Calculated properties

According to phonons alone in PBEsol, with the spins held in order, at 300 K, FeRh2Zn (Fm-3m) has an electron-phonon resistivity ρ_e-ph at T = 300 K of 7.80 μΩ·cm and a phonon-limited electron mean free path at 300 K of 21.4 nm. At the phonons alone in PBEsol, with the spins held in order, at 300 K level, NbMnCo2 (Fm-3m) shows an electron-phonon resistivity ρ_e-ph at T = 300 K of 15.73 μΩ·cm and a phonon-limited electron mean free path at 300 K of 13.6 nm.